HSE predicts that NaCl-type YbS has a lattice parameter a of 5.708 angstrom. As measured, it has a = 5.696 Å (cubic).

r²SCAN predicts that hexagonal FeZn$_2$Al$_6$ intermetallic [P$\bar{6}$2m] (biaxially strained by -1% in the (0001) plane) has a lattice parameter a of 7.019 angstrom, a c of 3.030 angstrom, a density of 4.477 g cm⁻³, a mean nearest-neighbor separation of 2.503 angstrom, a shortest Fe nearest-neighbour distance of 2.416 angstrom and a longest Fe–neighbour distance in the first coordination sphere of 2.556 angstrom.